- ZnAu$_3$Ba$_3$ in Cmcm: r2SCAN+rVV10 net moment 0.00 μB/formula unit
- Cr$_2$MnAg$_2$S$_6$ in C2/m: PBEsol+SOC (remark: other calculations of this phase find no net moment) net moment 9.00 μB/formula unit